Formula, Symmetry, System, Functional, Remark, Result
h-yttrium indium oxide, -, "Au_In center, 1 out of 6", r2SCAN+rVV10, -, substitution energy 4.99 eV
strontium thioaluminate, Fddd, -, DFT (r2SCAN), -, bulk modulus 44 GPa
α-chromium phosphate, -, -, r2SCAN+U, -, elastic constant (C44) 52.4 GPa; elastic constant (C55) 71.8 GPa; elastic constant (C66) 70.3 GPa
Na3TcBr7, Cm, -, r2SCAN+rVV10, -, energy above hull 57 meV/atom; cohesive energy 3.04 eV/atom; density 3.86 g/cm³
Rb2PuCl5, Pnma, -, r2SCAN+U, -, mean Bader charge (Rb) 0.87 e; mean Bader charge (Pu) 2.08 e; mean Bader charge (Cl) -0.76 e
Sb(0001)/rutile-structured TiO2(101) stack, -, -, r2SCAN+rVV10 with HSE06 band edges, -, electron barrier 0.50 eV
TiSnS3, Pnma, -, r2SCAN+rVV10, -, bulk modulus 36 GPa
BaZnGe, P6_3/mmc, -, DFT (r2SCAN), -, compliances at 0 K (S11 + S12) 9.99 1/TPa; compliances at 0 K (S13) -3.39 1/TPa; compliances at 0 K (S33) 16.0 1/TPa
Rb2Sb4S7, P2_1/c, -, r2SCAN+rVV10, -, energy above hull 6 meV/atom; cohesive energy 3.31 eV/atom; density 4.00 g/cm³; formation energy with spin-orbit coupling -0.657 eV/atom
Fe2SbBr8, C2/m, -, r2SCAN+U+rVV10, -, "sizes of spin moments (with spin-orbit coupling, Fe) 3.59 μB"
Sr2Zn3(PO4)2(TeO3)2, P2_1/c, -, DFT (r2SCAN), has imaginary modes; without LO-TO splitting, highest zone-center phonon frequency 1098 cm⁻¹
Rb3Ag3As2, R-3m, -, "a thermal average over PBEsol's bands (fitted to HSE06's, with spin-orbit coupling)", -, holes' conductivity mass on HSE06's bands 1.173 mₑ
Ni2Al3Si, P-3m1, -, DFT (r2SCAN), -, net magnetic moment 0.00 μB per atom
B9C2N9, R3m, -, DFT (PBEsol), -, bulk modulus 390 GPa
HfZrNi2, Amm2, -, DFT (r2SCAN), -, resistivity times mean free path along worst axis 19.4 ×10⁻¹⁶ Ω m²
C14 HfAl2, P63/mmc, -, "PET-OMat (a learned potential that was trained on PBE), at its own relaxed structure and not DFT's", -, formation energy -0.44 eV per atom